{"compound": "Sc1 Sn6 Y1", "space_group": "P4/mmm", "method": "DFT-PBEsol", "conventional cell volume (Z = 1) [Å³]": 195.1}
{"compound": "Ta2Ir5RuSi4", "space_group": "I4/mmm", "method": "hybrid DFT (HSE06)", "unit cell volume [Å³]": 327.6, "number of formula units Z": 2, "volume per atom [Å³]": 13.65}
{"compound": "LaPd2Ga", "space_group": "R-3m", "method": "DFT (LDA)", "unit-cell volume (hexagonal axes, 12 atoms) [Å³]": 234.8, "volume per atom [Å³]": 19.56}
{"compound": "Hf3 In3 Ti2", "space_group": "Immm", "method": "DFT-PBEsol", "cell volume V (16 atoms) [Å³]": 317.7}
{"compound": "In3GaP4", "space_group": "I-43m", "method": "DFT (r2SCAN)", "volume of the unit cell [Å³]": 320.3, "number of atoms in the cell": 16, "volume per atom [Å³]": 20.02}
{"compound": "Co1 Cs1 F4", "space_group": "P4/mmm", "method": "DFT-PBE", "cell volume V (Z = 1) [Å³]": 103.9}
{"compound": "Hg1 K2 O2", "space_group": "I4/mmm", "method": "r2SCAN+rVV10", "volume of the unit cell [Å³]": 206.5, "number of atoms in the cell": 10}
{"compound": "PdTeBr2", "space_group": "P21/m", "method": "r2SCAN+D3(BJ)", "unit cell volume [Å³]": 210.2, "number of formula units Z": 2}
{"compound": "indium mononitride", "method": "PBE0", "volume of the unit cell [Å³]": 61.72, "number of atoms in the cell": 4}
{"compound": "As2 Cu1 In3 Se2", "space_group": "P-4m2", "method": "r2SCAN+rVV10", "conventional cell volume [Å³]": 209.3, "number of atoms in the cell": 8}
{"compound": "La2PbSnO6", "space_group": "R-3", "method": "DFT (LDA)", "unit-cell volume (hexagonal axes, 30 atoms) [Å³]": 458.0}
{"compound": "W3TaS8", "space_group": "P-6m2", "method": "PBE+D3(BJ)", "unit cell volume [Å³]": 212.7, "number of atoms in the cell": 12}